DFT (r2SCAN) predicts that the (103) facet of Au2InY3 [#123] (Y-terminated, with YAu2In beneath) has a shift of the outer Y atoms toward the vacuum, relative to the slab midplane of 0.08 Å. r2SCAN+rVV10 gives the (201) surface of Sb2Se3 [C2/m] (ending in Se over Se and Sb) a shift of the outer Se atoms toward the vacuum, relative to the slab midplane of -0.02 Å. DFT (r2SCAN) gives the (10-11) facet of LiS2Sc [#166] (terminated by half a layer of Li, with S beneath) a shift of the outer Li atoms toward the vacuum, relative to the slab midplane of -0.46 Å. DFT (r2SCAN) predicts that the (112) surface of Ba3Sc2O5S [P4/mmm] (ending in Sc over Ba) has a shift of the outer Sc atoms toward the vacuum, relative to the slab midplane of -0.24 Å. DFT (r2SCAN) predicts that the (01-12) facet of Fe6Ge4Li [#166] (terminated by half a layer of Li, with Fe beneath) has a shift of the outer Li atoms toward the vacuum, relative to the slab midplane of -0.09 Å. DFT (r2SCAN) predicts that the (10-11) facet of IrTa3Zr2 [#194] (terminated by half a layer of Ir, with Ta beneath) has a shift of the outer Ir atoms toward the vacuum, relative to the slab midplane of -0.58 Å. DFT (r2SCAN) predicts that the (110) facet of inverse perovskite OSnYb3 (terminated by half a layer of YbSnO, with 2 Yb beneath) has a shift of the outer Yb atoms toward the vacuum, relative to the slab midplane of 0.26 Å, a shift of the outer Sn atoms toward the vacuum, relative to the slab midplane of -0.15 Å and a shift of the outer O atoms toward the vacuum, relative to the slab midplane of -0.28 Å. DFT (r2SCAN) gives the (100) surface of Pb3O4 [Pbam] (ending in 2 O over 3 Pb) a shift of the outer O atoms toward the vacuum, relative to the slab midplane of -0.10 Å. DFT (r2SCAN) gives the (102) facet of chalcopyrite BCuS2 (S-terminated, with Cu2B2S2 beneath) a shift of the outer S atoms toward the vacuum, relative to the slab midplane of 0.25 Å. DFT (r2SCAN) predicts that the (001) facet of AlB8Ni9 [#63] (terminated by half a layer of Ni, with 2 B beneath) has a shift of the outer Ni atoms toward the vacuum, relative to the slab midplane of -0.41 Å. DFT (r2SCAN) gives the (001) facet of CoNb2Si2 [#71] (Nb-terminated, with CoSi2 beneath) a shift of the outer Nb atoms toward the vacuum, relative to the slab midplane of -0.23 Å. DFT (r2SCAN) gives the (001) facet of BaO4TlV [#62] (Ba-terminated, with 2 O beneath) a shift of the outer Ba atoms toward the vacuum, relative to the slab midplane of -0.26 Å.